DFT results

When Pt₅Ba₂P in I4mm is calculated with r2SCAN meta-GGA, the calculated fundamental gap including spin–orbit effects is 0.00 eV.
When Ga₄AuCa₅ in P4/mmm is calculated with r2SCAN meta-GGA, the calculated fundamental gap including spin–orbit effects is 0.00 eV.
We ran r2SCAN meta-GGA on SnNi₂La₅ in I4/mcm and found that its calculated fundamental gap including spin–orbit effects is 0.00 eV.
We ran r2SCAN meta-GGA on AlPtLa in Pnma and found that its calculated fundamental gap including spin–orbit effects is 0.00 eV.
We ran r2SCAN meta-GGA on Au5Ga in Cmmm and found that its calculated fundamental gap including spin–orbit effects is 0.00 eV.
We ran r2SCAN meta-GGA on Ga₃Ta₂Zr₃ in P6₃/mcm and found that its calculated fundamental gap including spin–orbit effects is 0.00 eV.
When Au₂NiMgO₆ in C2/c is calculated with r2SCAN+U, the calculated fundamental gap including spin–orbit effects is 0.00 eV.
When Bi₃Ga₄As in P4̄3m is calculated with HSE06 hybrid DFT, the calculated fundamental gap including spin–orbit effects is 0.00 eV.
We ran HSE06 hybrid DFT on Pd3Bi2Sb2 in C2/m and found that its calculated fundamental gap including spin–orbit effects is 0.00 eV.
We ran r2SCAN meta-GGA on PtRhCaGe₂ in I4̄m2 and found that its calculated fundamental gap including spin–orbit effects is 0.00 eV.
We ran r2SCAN meta-GGA on NbPd12Sn3 in P4/mmm and found that its calculated fundamental gap including spin–orbit effects is 0.00 eV.
We ran r2SCAN meta-GGA on Li4Hg4In3 in P2/m and found that its calculated fundamental gap including spin–orbit effects is 0.00 eV.